Cd2SSe [Cm]; MACE-MPA-0+D3(BJ) (machine-learned potential); cell volume V (16 atoms) 432.9 Å³
potassium scandium ruthenium oxide K2ScRuO6 [#225]; PBEsol; cell volume V 497.1 Å³; number of atoms in the cell 40